Computed values

Calculations on Al$_{3}$GaPNAs$_{2}$ [Amm2, no. 38] with PBEsol+D3(BJ) (remark: doubtful: it includes the strain energy of another functional's geometry) yield an enthalpy of mixing ΔH$_{mix}$ from the Amm2 end members Al$_{3}$GaN$_{2}$As$_{2}$ and Al$_{3}$GaP$_{2}$As$_{2}$ of 84.45 meV/atom.